Simulation summary

According to GGA-PBEsol, V$_2$CuLaO$_7$Cl (P4/mmm, #123) has a net magnetic moment μ of 0.0 μB per atom.
According to r2SCAN+rVV10, Zr$_6$PdCl$_{15}$ (Im-3m, #229) has a Bader volume averaged over Pd sites of 25.4 Å^3, a Bader volume averaged over Zr sites of 13.1 Å^3 and a Bader volume averaged over Cl sites of 29.3 Å^3.
According to r2SCAN meta-GGA, CuPt$_2$Ti (Pmmn, #59) has a CIE L* of 81, a color coordinate a* of -3, a CIELAB b* of 4 and a CIELAB chroma C* of 5.
According to HSE06 hybrid DFT, a (1 0 0)-oriented GaInPd$_2$Ca surface (P4/nmm, #129) (8.7 Å film) has a D(E) averaged from about 0.2 eV below to about 0.2 eV above E$_F$ of 0.407 states/eV per atom.
At the r2SCAN+rVV10 level, Rh$_2$GdSi$_2$ (I4/mmm, #139) shows an atomic volume of 16 Å^3/atom.
At the GGA-PBEsol level, SnAu$_3$ (Fm-3m, #225) shows a ρ$_{calc}$ of 15.74 g/cm³, a ⟨d$_{NN}$⟩ of 2.897 angstrom, a unit-cell parameter a of 6.690 angstrom and an avg. NN distance at the Au site (8 neighbors) of 2.897 angstrom.
According to r2SCAN meta-GGA, Al$_2$Zn$_2$ScLa (P-3m1, #164) has a 400–700 nm absorption cross section per volume of a sphere in water in the small-particle limit of 16 μm²/μm³ and a 700–1350 nm absorption cross section per volume of a sphere in water in the small-particle limit of 6.6 μm²/μm³.
According to r2SCAN+U, CrInMgO$_4$ (P4$_1$22, #91) has a magnitude of C$_Q$(In) of 84.9 MHz, a highest NQR transition frequency for In of 14.0 MHz, a chromium electric field gradient (V$_{zz}$) of -0.50 ×10²¹ V/m², an EFG asymmetry (Cr) of 0.29, a magnitude of C$_Q$(Cr) of 1.82 MHz and a highest NQR transition frequency for Cr of 0.922 MHz.
According to r2SCAN+DMFT at 600 K with a fixed double counting, Fe$_2$Y$_2$C (R-3m, #166) (double counting: fixed, bands: r2scan, kelvin: 600) has a share of the density of states projected onto magnetic ions at the poorer gap edge in dynamical mean-field theory (0 if there is no gap or a wide band sets it) of 0.00 %.
According to r2SCAN+rVV10, InAgBa$_4$I$_2$ (P2/m, #10) has a ΔE$_f$ of -1.0 eV/atom.
At the r2SCAN+rVV10 level, HgAgLiI$_4$ (I-4, #82) shows a calculated electronic band gap of 2.0 eV.
According to r2SCAN meta-GGA, Pt2TbSi (No. 62) has a CIE L* of 77, a color coordinate a* of -2, a CIELAB b* of 3 and a CIELAB chroma C* of 4.
According to r2SCAN meta-GGA, Sn$_5$Ni$_5$Nb$_4$ (I-4, #82) has a niobium electric field gradient (V$_{zz}$) of 1.80 ×10²¹ V/m², an EFG asymmetry (Nb) of 0.67, a magnitude of C$_Q$(Nb) of 13.9 MHz and a highest NQR transition frequency for Nb of 2.23 MHz.
At the r2SCAN meta-GGA level, a (0 0 1)-oriented Ru$_2$NdP$_2$ surface (I4/mmm, #139) (terminated by Nd over P) shows a vacuum work function of 2.8 eV.
According to HSE06 hybrid DFT, Zn$_2$GeSiAs$_4$ (Pc, #7) has a calculated E$_g$ (direct) of 1.50 eV, a calculated E$_g$^SOC of 1.26 eV, a ρ$_{calc}$ of 4.96 g/cm³ and a formation energy with respect to competing phases of 9 meV per atom.
At the HSE06 hybrid DFT level, Cu$_2$ScMg (Fm-3m, #225) (-1% biaxial strain in the (111) plane) shows an atomic volume of 16 Å^3/atom.
According to GGA-PBEsol, Ga$_3$In$_2$P$_4$Sb (R3m, #160) (-0.8% biaxial strain in the (0001) plane) (remark: without LO-TO splitting) has a top zone-centre optical mode of 364 cm-1.
According to r2SCAN meta-GGA, Ru$_2$MnTi (P4/mmm, #123) has an imaginary part of the dielectric constant due to interband transitions at 3 eV of 26 and an imaginary part of the dielectric constant due to interband transitions at 5 eV of 14.
According to r2SCAN + spin-orbit coupling, PdBr$_2$ (C2/c, #15) (remark: The undoped crystal's own electrons and holes change the coefficient by 10 μV/K or more up to 10¹⁸ per cm³ at 600 K and up to 10¹⁹ at 900 K, and the second set's often at heavier doping and lower temperature too. Those values, of which some even have their sign reversed, hang on the gap, and on giving electrons and holes the same relaxation time. r2SCAN usually makes a gap too narrow. HSE06 gives these bands a gap of 1.84 eV) has a Seebeck coefficient S (undoped, DOS scattering, 600 K) of -515 uV/K and a Seebeck coefficient S (undoped, DOS scattering, 900 K) of -398 uV/K.
At the rVV10 level, In2Ga2STe3 (P3m1) (+3% biaxial strain in the (0001) plane, other dimensions held) shows a frequency of the lowest Γ-point optical mode (negative values denote imaginary frequencies) of 14.57 cm-1.
According to HSE06 hybrid DFT, Ge on Si's site in amorphous Si4O5N2 (remark: this method missed its lab check in oxides; a learned potential made the glass; HSE06 spreads holes too much in silica) has a σ of the vertical level E − E$_V$ over sites, q = -1 → 0 of 0.96 eV and a σ of the vertical level E − E$_V$ over sites, q = -2 → -1 of 0.77 eV.
According to r2SCAN meta-GGA, AuW$_4$Ta$_5$ (P4/mmm, #123) has a tantalum 5d occupation number per atom of 4.0, an occupied Ta 5d band centre relative to E$_F$ of -2.36 eV, a tungsten 5d occupation number per atom of 5.0, an occupied W 5d band centre relative to E$_F$ of -2.19 eV, a gold 5d occupation number per atom of 9.4 and an occupied Au 5d band centre relative to E$_F$ of -5.64 eV.
According to r2SCAN + spin-orbit coupling, Ti$_7$LiCs$_3$O$_{16}$ (P1, #1) has a SOC-induced valence-band spin splitting of 0.00 meV and a spin-splitting energy ΔE (CB) of 18 meV.
According to r2SCAN with HSE06 band edges, a native O interstitial in α-Ti$_4$Bi$_2$O$_{11}$ has a (4+/3+) charge transition level above the VBM of 0.28 eV and a (4+/3+) charge transition level below the CBM of 3.32 eV.
At the mBEEF level, TiZr$_2$HfN$_2$ (Amm2, #38) shows a R(589 nm) of 47.57 %, a n at 589 nm of 3.181, an extinction coefficient at 589 nm of 2.605, a n at 193 nm of 1.999 and an extinction coefficient at 193 nm of 1.958.
At the r2SCAN+rVV10 level, Tl$_3$AsSe$_3$ (R3m, #160) shows a vibrational free energy F$_{vib}$ at T = 50 K of 13 meV per atom, a vibrational free energy F$_{vib}$ at T = 100 K of 2 meV per atom, a vibrational free energy F$_{vib}$ at T = 200 K of -37 meV per atom, a vibrational free energy F$_{vib}$ at T = 298 K of -87 meV per atom, a vibrational free energy F$_{vib}$ at T = 600 K of -284 meV per atom and a vibrational free energy F$_{vib}$ at T = 1000 K of -606 meV per atom.
At the r2SCAN meta-GGA level, Sc$_2$SeS$_2$ (Immm, #71) shows an a-axis hole effective mass of 0.29 mₑ, a hole effective mass along c of 0.53 mₑ and a m*$_h$,b of 0.90 mₑ.
At the r2SCAN+rVV10 with HSE06 band edges level, MgSe (100) (Fm-3m) covered by Cu (100) (Fm-3m) (remark: this method failed a lab check: a barrier's change between two metals on one substrate) shows a Schottky barrier height for electrons of 0.487 eV and a Schottky barrier height for holes of 2.05 eV.
At the r2SCAN meta-GGA level, a (0 0 1)-oriented Cu$_2$Te$_2$O$_5$Cl$_2$ surface (P-4, #81) (terminated by Cu$_2$O$_2$ over 2 Cl, from the bulk band edges) shows a surface ionisation energy of 7.1 eV.
According to r2SCAN with hybrid band edges, amorphous Sr0.9Y0.1O1.05 on 4H-SiC (remark: a learned potential made the glass) has a ΔE$_v$ (barrier for holes) of 2.127 eV.
According to r2SCAN+rVV10, BiIn$_2$ (P6$_3$/mmc, #194) has a Bader volume averaged over In sites of 25.9 Å^3 and a Bader volume averaged over Bi sites of 33.1 Å^3.
At the HSE06 hybrid DFT level, GaAl3O6 (Imma) shows a net magnetic moment μ of 0.0 μB per atom.